{"compound": "α-CaF₂ (111)", "system": "12.5 Å thick", "method": "DFT-PBE", "E_vac − E_CBM [eV]": 0.71}